Simulation summary

CuAuH2S2 in Cmme by r²SCAN+D4 → calculated excess of a free layer's least direct gap over its band gap 0.57 eV, depth of a free layer's highest filled level below the vacuum's 3.76 eV, step in the vacuum level across a free layer 0.00 eV, calculated excess of a free layer's band gap over the crystal's 0.51 eV, net moment of a free layer 0 μB per nm²